[r²SCAN+U] CrNbO4 [I41md]: volume of the unit cell = 261.6 Å³, number of formula units Z = 4